Calculations on Sr2MgZrS5 in Cmc21 with HSE06 hybrid DFT yield a calculated band gap Eg of 2.08 eV.